crystal  symmetry  system  method  result
SrYCuSeS2  Cmcm  -  DFT-r2SCAN  convex hull distance ΔE_hull 16 meV atom⁻¹; E_coh per atom 4.93 eV per atom; density 4.58 g cm⁻³
Sr2NiSbO6  #87  evaluated at temperature T = 600 K  r2SCAN+U  phononic part of the thermal conductivity for heat flow along the crystallographic a axis 2.0 W/(m·K); κ_L along b 2.0 W/(m·K); κ_ph ∥ c 1.8 W/(m·K)
2H-WSe2  #194  fluorine dopant on a selenium site  r2SCAN+rVV10 with HSE06 band edges  (+1/0) level relative to the valence band maximum 0.82 eV; (+1/0) level's depth below the conduction band minimum 0.68 eV; (0/-1) level relative to the valence band maximum 1.33 eV; (0/-1) level's depth below the conduction band minimum 0.17 eV
Be4H7Cl  #31  -  DFT-r2SCAN  V_zz(Cl) -10.4 ×10²¹ V/m²; EFG asymmetry (Cl) 0.48; Cl quadrupolar coupling constant C_Q (absolute value) 20.6 MHz; highest Cl NQR frequency 10.7 MHz
ThTe2I2  #12  -  r2SCAN+rVV10 shifted to the HSE06 gap  computed E_onset − E_g 0.61 eV; direct absorption edge (α = 10 μm⁻¹) 2.87 eV; optical absorption coefficient for vertical transitions at a wavelength of 589 nm 2.1 per μm; η_max of an ideal 0.5 μm thick solar cell (direct transitions only) 18.7 %
In2SiSeS2  C2/m  -  r2SCAN+rVV10 shifted to the HSE06 gap  computed E_onset − E_g 0.21 eV; direct absorption edge (α = 10 μm⁻¹) 2.02 eV; optical absorption coefficient for vertical transitions at a wavelength of 589 nm 11 per μm; η_max of an ideal 0.5 μm thick solar cell (direct transitions only) 27.2 %
AgIn3P2Te2  #115  magnesium dopant on an indium site, 1d site at (0, 0, 0.5)  DFT-HSE06  (0/-1) level relative to the valence band maximum 0.05 eV; (0/-1) level's depth below the conduction band minimum 0.68 eV
FeNbTe2  #53  double counting: fixed, bands: r2scan, kelvin: 600  r2SCAN+DMFT at 600 K with a fixed double counting  magnetic-ion PDOS normalized to the total DOS at the poorer DMFT gap edge (0 when the gap is absent or determined by a wide band) 0.00 %
CuSe2(010) (Pnnm)/Cu2HgGeS4(110) (I-42m)  -  -  r2SCAN+rVV10  shortest distance across the interface 2.33 Å; interface dipole barrier 0.07 eV
(110)-oriented Pd5Ag3 surface  #69  film thickness 9.1 Å  DFT-PBEsol  surface energy σ 1.39 J/m2
TiPd5Au2  #139  -  DFT-r2SCAN  heat of formation -0.40 eV per atom
Fe3Co2Ir3  #47  -  DFT-r2SCAN  saturation magnetization 1.77 T; spin polarization at the Fermi level -37 %